Computed values

Calculations on TiZrTaSe6 (space group P3m1) (+1.5% biaxial strain in the (0001) plane) with r²SCAN+rVV10 yield a lattice constant a of 3.663 Å, a lattice constant c of 18.35 Å, a density of 6.183 g/cm³, a mean distance to the nearest neighbour of 2.623 Å, a shortest distance from Ta to its first shell of neighbours of 2.627 Å and a longest distance from Ta to its first shell of neighbours of 2.628 Å.
Calculations on GaCrTaO6 (space group P4_2nm) with DFT-r2SCAN yield a magnetic moment of 0.22 μB per atom.
With DFT-r2SCAN, we obtain for Na migration by the interstitial mechanism in HfSiO4 (zircon-type, charge +1) (remark: this method missed its lab check) a migration barrier (along [0 0 1]) of 0.17 eV.
Calculations on CaCdO2 (space group R-3m) with DFT-r2SCAN yield a volume of 13.3 Å³ per atom.
Calculations on TiRhCuGa (space group F-43m) with DFT-r2SCAN yield a shear modulus of 42.6 GPa, a Young's modulus of 118 GPa, a Poisson ratio of 0.39, a density of 8.55 g/cm³, a hydrostatic bulk modulus of 180 GPa and a universal anisotropy index of 4.2.
Calculations on Sc2HfPd (space group P4/mmm) with DFT-r2SCAN yield a magnetic moment of 0.00 μB per atom.
Calculations on electron carriers in Cs2Pt3Se4 (space group Fmmm) with HSE06 + spin-orbit coupling yield a Seebeck coefficient at 900 K (doping 1e+18 per cm³) of -742 μV/K, a Seebeck coefficient at 900 K (doping 1e+19 per cm³) of -544 μV/K, a Seebeck coefficient at 900 K (doping 1e+20 per cm³) of -346 μV/K and a Seebeck coefficient at 900 K (doping 1e+21 per cm³) of -148 μV/K.
Calculations on AgPdAuF6 (space group P4_2nm) with r²SCAN + spin-orbit coupling (remark: The undoped crystal's own electrons and holes change the coefficient by 10 μV/K or more up to 10¹⁸ per cm³ at 300 K, up to 10²⁰ at 600 K and up to 10²¹ at 900 K, and the second set's often at heavier doping and lower temperature too. Those values, of which some even have their sign reversed, hang on the gap, and on giving electrons and holes the same relaxation time. r2SCAN usually makes a gap too narrow. HSE06 gives these bands a gap of 1.04 eV; The holes are so heavy that they may hop rather than move in bands, which the calculation assumes) yield a undoped Seebeck coefficient (300 K) of -539 μV/K, a undoped Seebeck coefficient (600 K) of -350 μV/K and a undoped Seebeck coefficient (900 K) of -268 μV/K.